Computed values

We ran r²SCAN on BaCuZn2 [R-3m] and found that its bare conduction-electron plasma energy Ep is 5.17 eV, its minimum principal-axis bare plasma energy ħω_p,min is 2.99 eV, its lowest plasmon energy ħω_pl is 9.49 eV, its quasi-static Q_LSPR (−ε1/ε2) at 633 nm is 1.3, its solar energy absorption of an opaque layer is 35 % and its visible transmittance T_vis at a film thickness of 10 nm is 50 %.